GdMnO3 [Pnma] by LAK -> net magnetic moment 3.0 μB/formula unit